According to HSEsol, fcc Ca in Fm-3m has a Debye temperature of 240 K. Measurements on Ca (Fm-3m) find a Debye temperature of 230 K (fcc).